Computed values

Compound  Space group  Case  Functional  Remark  Result
Zr₂Co₃Cu intermetallic  #194  -  r2SCAN + spin-orbit coupling  -  μ_orb of Co (spins ∥ c) 0.066 μ_B; orbital contribution to the Co magnetic moment with spins oriented along the a axis 0.077 μ_B
KCdWTe2Cl3  P3  -  r2SCAN+rVV10  -  formation energy per atom -1.10 eV atom⁻¹
francium sodium iodide (Fr₂NaI)  #123  -  HSE06  -  theoretical band gap including spin-orbit coupling 0.00 eV
In2SnBr2Cl2  C2/m  -  r2SCAN+rVV10  -  valence band DOS mass 1.9 m₀; valence-band effective DOS at 300 K 6.7e+19 per cm³; energy separation ΔE to the next valence band 0.98 eV
vanadium sulfide (V₅S₄)  #87  (101) slab, thickness t = 5.9 Å  r²SCAN  -  vacuum work function 3.84 eV
calcium iridium telluride (Ca₆IrTe₂)  #189  -  r2SCAN+rVV10  -  plasma energy ħω_p 1.50 eV; rms Fermi velocity ⟨v_F²⟩^(1/2) 3.18 ×10⁵ m/s; electrical resistivity times electron MFP 76.6 ×10⁻¹⁶ Ω m²; minimum plasma energy ħω_p 0.98 eV; maximum plasma energy ħω_p 2.19 eV; ρλ product along the best axis 42.4 ×10⁻¹⁶ Ω m²
TaMoPt2  P4/mmm  -  r²SCAN  -  formation energy per atom -0.54 eV atom⁻¹
strontium iridium silicide (Sr₂IrSi₃)  #69  (010) slab, top layer a half layer of Sr, then IrSi₃  r²SCAN  -  vacuum work function 1.98 eV
Pb₂HfGeO₆  #160  -  r²SCAN  -  shear elastic modulus 76 GPa; tensile modulus 198 GPa
Pd₂PtAl intermetallic  #140  -  r²SCAN  -  unscreened intraband plasma energy 4.92 eV; energy of the lowest plasmon mode 17.56 eV; negative of the ratio of the real to the imaginary part of the permittivity at 633 nm 0.14; solar absorptance of an opaque sample 37 %; daylight transmission at 10 nm thickness 17 %; width of the hyperbolic region 0.00 eV
rubidium lead copper fluoride (Rb₃PbCu₂F₉)  #164  -  r²SCAN  -  formation energy per atom -2.44 eV atom⁻¹
Ca₄Au₃Bi intermetallic  #139  -  r²SCAN  -  density of states at the Fermi energy 0.42 per eV per atom
HfTiTaNb intermetallic  #99  -  r²SCAN  -  average net Bader charge per Hf atom 0.49 e; average net Bader charge per Ti atom 0.55 e; average net Bader charge per Ta atom -0.62 e; average net Bader charge per Nb atom -0.41 e
SrZn(SeO₄)₂  #148  -  r²SCAN  -  E_hull 51 meV/atom; cohesive energy 3.98 eV atom⁻¹; volumetric mass density 4.74 g/cc
indium gallium aluminum phosphide (InGa₃Al₄P₈)  #160  -  PBEsol  -  cell volume per atom 20.9 Å^3/atom
Mg₃Au₂Ga intermetallic  #123  -  r²SCAN  metallic, and in good metals electrons carry most of the heat  B/G 3.03; longitudinal elastic wave velocity (v_l) 3.59 km/s; shear-wave speed c_s 1.72 km/s; average sound velocity 1.93 km/s; T_D 220 K; minimum lattice thermal conductivity 0.57 W/m-K